Computed values

antifluorite dipotassium hexachlororhenate by GGA-PBE (remark: not the ground state) → cell volume V (Z = 4) 1020 Å³